## tetragonal Ti2V2C3 (I4/mmm, No. 139)
PET-OMat-S (machine-learned potential) results
unit cell volume: 151.1 Å³
number of formula units Z: 2
volume per atom: 10.80 Å³

## cubic Au2HfAl (Fm-3m, No. 225)
rev-vdW-DF2 results
unit cell volume: 284.8 Å³
number of atoms in the cell: 16
volume per atom: 17.80 Å³

## HfSiC2 (P3m1)
DFT-LDA results
volume of the conventional unit cell: 50.94 Å³
number of formula units Z: 1
volume per atom: 12.73 Å³

## cubic TlF (P2_13, No. 198)
optB86b-vdW results
cell volume V: 171.4 Å³
number of formula units Z: 4

## orthorhombic Ga5NPAs3 (Imm2, No. 44)
DFT (PBEsol) results
unit-cell volume (20 atoms): 389.8 Å³

## orthorhombic Hf5In (Cmmm, No. 65)
r2SCAN meta-GGA results
unit cell volume: 263.5 Å³
number of formula units Z: 2
volume per atom: 21.96 Å³

## monoclinic CdZnTe2 (Cm, No. 8)
r2SCAN meta-GGA results
volume of the unit cell: 509.0 Å³
number of formula units Z: 4
volume per atom: 31.81 Å³

## triclinic CuV8O20 (P-1, No. 2)
r2SCAN meta-GGA results
cell volume (Z = 1): 360.2 Å³

## hexagonal RbLiSc2O4 (P6_3/mmc, No. 194)
r2SCAN+rVV10 results
volume of the conventional unit cell: 194.9 Å³
number of formula units Z: 2
volume per atom: 12.18 Å³

## tetragonal LuCo4Ge2 (P4_2/mnm, No. 136)
r2SCAN meta-GGA results
unit-cell volume: 192.5 Å³
number of atoms in the cell: 14

## Sr3Ca3As4P2 (P-62m)
r2SCAN meta-GGA results
cell volume V (Z = 1): 335.7 Å³

## cubic Ba2HfNbO6 (Fm-3m, No. 225)
MACE-MPA-0 (machine-learned potential) results
volume of the unit cell: 586.3 Å³
number of atoms in the cell: 40

## cubic Co10GeB3 (Fm-3m, No. 225)
r2SCAN meta-GGA results
conventional cell volume: 1103 Å³
number of formula units Z: 8

## trigonal TaC (P3m1, No. 156)
DFT (PBE) results
cell volume V: 140.9 Å³
number of atoms in the cell: 10

## rhombohedral Sb6MoO12 (R-3, No. 148)
DFT (PBEsol) results
volume of the unit cell (hexagonal axes): 863.8 Å³
number of atoms in the cell: 57
volume per atom: 15.15 Å³

## Rb2ZrI6 (Fm-3m)
r2SCAN meta-GGA results
volume of the conventional unit cell (36 atoms): 1596 Å³